DFT results

We ran HSE06+D3 on trigonal ScAlNb$_2$Te$_6$ [P$\bar{3}$m1] and found that its volume of the unit cell is 1064 Å³ and its number of atoms in the cell is 40.
We ran PET-OMat-S (machine-learned potential) on triclinic ReWCr$_{10}$ [P$\bar{1}$] and found that its volume of the unit cell (Z = 1) is 147.9 Å³ and its volume per atom is 12.32 Å³.
We ran r2SCAN on monoclinic Zr$_3$C$_2$O [C2/m] and found that its volume of the unit cell (24 atoms) is 306.7 Å³.
When NaSCN [Pnma] is calculated with r2SCAN, the volume of the unit cell is 301.1 Å³, the number of formula units Z is 4 and the volume per atom is 18.82 Å³.
We ran PET-OMat-S (machine-learned potential) on monoclinic Pt$_5$Ni$_4$ [C2/m] and found that its volume of the unit cell is 245.6 Å³ and its number of atoms in the cell is 18.
We ran r2SCAN on tetragonal CaMgPb$_2$P$_4$ [I$\bar{4}$] and found that its volume of the unit cell is 458.4 Å³ and its number of atoms in the cell is 16.
When triclinic Mg$_5$Rh$_4$Ga$_2$ [P$\bar{1}$] is calculated with PET-OMat-S (machine-learned potential), the volume of the unit cell (Z = 1) is 181.7 Å³ and the volume per atom is 16.52 Å³.
When cubic Ba$_2$TiSnO$_6$ [Fm$\bar{3}$m] is calculated with PBEsol, the volume of the unit cell (40 atoms) is 530.3 Å³.
When Sc2PbSb [R-3m] is calculated with OFR2, the volume of the unit cell (hexagonal axes) is 304.0 Å³, the number of atoms in the cell is 12 and the volume per atom is 25.33 Å³.
When tetragonal AuAgIn$_4$ [P4/mmm] is calculated with BEEF-vdW, the volume of the unit cell (6 atoms) is 159.0 Å³.
When FeCu [P4/nmm] is calculated with r2SCAN, the volume of the unit cell is 47.12 Å³ and the number of atoms in the cell is 4.
When tetragonal AcHO [P4/nmm] is calculated with r2SCAN, the volume of the unit cell (Z = 8) is 419.3 Å³ and the volume per atom is 17.47 Å³.
When monoclinic InScAl$_2$O$_6$ [P2$_1$/c] is calculated with r2SCAN, the volume of the unit cell is 217.9 Å³, the number of atoms in the cell is 20 and the volume per atom is 10.90 Å³.
When Hf5NbRh4 [P4/mmm] is calculated with r2SCAN, the volume of the unit cell (10 atoms) is 177.0 Å³.
We ran PBEsol on Cu3NiTe4 [P-43m] and found that its volume of the unit cell (Z = 1) is 178.6 Å³ and its volume per atom is 22.33 Å³.
We ran PBEsol on orthorhombic Ag$_2$Zn$_5$Al [Pbam] and found that its volume of the unit cell is 239.6 Å³ and its number of atoms in the cell is 16.